AuCoAs2 in P-3m1 | PBE | unit cell volume: 68.22 Å³ | number of atoms in the cell: 4
Heusler Co2TiSn in Fm-3m | BEEF-vdW | unit cell volume (Z = 4): 228.2 Å³
Ti4Pt4PbSi3 in I-42m | PBEsol | unit cell volume (Z = 2): 420.1 Å³
CdSe in Cmc2_1 | Stillinger-Weber (force field) | unit cell volume (8 atoms): 221.4 Å³
NaSbV4O12 in P-1 | PBEsol | unit cell volume: 255.1 Å³ | number of formula units Z: 1
NbMo3 in Fm-3m | r²SCAN+rVV10 | unit cell volume: 257.3 Å³ | number of atoms in the cell: 16 | volume per atom: 16.08 Å³
wurtzite BN | vdW-DF-cx | unit cell volume (Z = 2): 23.93 Å³
Mg3Pd3Zn2 in Immm | r²SCAN+rVV10 | unit cell volume (Z = 2): 242.6 Å³
Ru3Co3Ni in R3m | MACE-MPA-0 (machine-learned potential) | unit cell volume (hexagonal axes, Z = 3): 262.6 Å³
Mg2SnO4 in Pbam | MACE-MPA-0 (machine-learned potential) | unit cell volume: 161.6 Å³ | number of formula units Z: 2
Ag2PdO2 in Immm | r2SCAN | unit cell volume: 136.2 Å³ | number of atoms in the cell: 10
Cd6LaSc in P4/mmm | PBEsol | unit cell volume: 177.3 Å³ | number of formula units Z: 1
CdSb7As in P3m1 | r²SCAN+rVV10 | unit cell volume (Z = 1): 256.3 Å³
TiZrGe in P4/nmm | PBEsol | unit cell volume (6 atoms): 107.6 Å³
AgInSb2 in C2/m | PET-OMAD-S (machine-learned potential) | unit cell volume: 193.1 Å³ | number of atoms in the cell: 8
Ag2PtS3 in C2/m | r²SCAN+rVV10 | unit cell volume: 474.0 Å³ | number of formula units Z: 4 | volume per atom: 19.75 Å³
Al2GaP2As in I4mm | r2SCAN | unit cell volume: 204.0 Å³ | number of atoms in the cell: 12
FeIn(AsO4)2 in I-4m2 | r²SCAN+U | unit cell volume: 274.6 Å³ | number of atoms in the cell: 24 | volume per atom: 11.44 Å³
monoclinic BiSbO4 | SevenNet-0 (machine-learned potential) | unit cell volume: 336.5 Å³ | number of atoms in the cell: 24
Mg2BePCl3 in P-3m1 | SCAN | unit cell volume (Z = 2): 275.7 Å³ | volume per atom: 19.69 Å³
BaMoSe3 in Pm-3m | r²SCAN+rVV10 | unit cell volume: 126.5 Å³ | number of formula units Z: 1
HfTi5Sn2O in Cm | PBEsol | unit cell volume: 292.0 Å³ | number of formula units Z: 2
ordered PbS0.2Se0.6Te0.2 in R3m | HSE06 | unit cell volume (hexagonal axes): 892.8 Å³ | number of atoms in the cell: 30
AgBiTe2 in P21/m | r²SCAN+rVV10 | unit cell volume (8 atoms): 251.4 Å³